| Crystal | Space group | Functional | Result |
|---|---|---|---|
| Zn₂PbK₂S₄ | C2/m | r2SCAN+rVV10 | unit cell volume 440.6 Å³; number of formula units Z 2; volume per atom 24.48 Å³ |
| Bi₂Rb₆O | R3̄ | r²SCAN | volume of the unit cell (hexagonal axes, 27 atoms) 1072 Å³ |
| Zr₂HfN₄ | Imma | PET-MAD-S 1.6 (machine-learned potential) | unit cell volume (Z = 4) 374.4 Å³ |
| PbSiCSn | Pmm2 | GGA-PBEsol | volume of the conventional unit cell (4 atoms) 88.67 Å³ |
| CuNiIr₂ | P6̄m2 | SevenNet-0 (machine-learned potential) | volume of the conventional unit cell (Z = 1) 52.23 Å³; volume per atom 13.06 Å³ |
| AlSCl | P1̄ | rVV10 | cell volume (6 atoms) 142.9 Å³ |
| SnSi | I4̄m2 | GGA-PBE | volume of the unit cell 87.38 Å³; number of formula units Z 2 |
| Cu₃CoTi₄ | P4mm | MACE-MPA-0 (machine-learned potential) | cell volume V 113.4 Å³; number of formula units Z 1 |
| PtFr₂F₆ | Fm3̄m | GGA-PBEsol | volume of the unit cell (36 atoms) 763.0 Å³; volume per atom 21.19 Å³ |
| AgCuNiSn | R3m | r²SCAN | unit cell volume (hexagonal axes, 24 atoms) 364.1 Å³; volume per atom 15.17 Å³ |
| LuSbO₃ | R3̄ | GGA-PBEsol | unit cell volume (hexagonal axes) 433.4 Å³; number of formula units Z 6 |
| Ta₂O₅ | Cmmm | MACE-MPA-0 (machine-learned potential) | unit cell volume 198.8 Å³; number of formula units Z 2; volume per atom 14.20 Å³ |
| Sn3Se4Te2 | P3m1 | r2SCAN+D3(BJ) | cell volume (Z = 1) 251.8 Å³; volume per atom 27.98 Å³ |
| CdCs₂O₂ | I4/mmm | PET-OMat-S (machine-learned potential) | unit-cell volume 301.6 Å³; number of formula units Z 2; volume per atom 30.16 Å³ |
| T′-La2CuO4 | I4/mmm | HSE | volume of the unit cell (Z = 2) 200.3 Å³; volume per atom 14.31 Å³ |
| Zn₄NiPt₅ | P4/mmm | BEEF-vdW | conventional cell volume 146.6 Å³; number of atoms in the cell 10 |